First-principles data

crystal	space group	system	functional	remark	orbital moment of the most magnetic element [μB]
Mn6CN2	P-31m, no. 162	at 15 GPa	r2SCAN meta-GGA	doubtful	0.017